Simulation summary

CdMgS2 in P3m1 by SevenNet-l3i5 (machine-learned potential) => volume of the unit cell 98.61 Å³, number of formula units Z 1
SiGeO4 in F-43m by rigid-ion Morse (force field) => volume of the unit cell (24 atoms) 452.7 Å³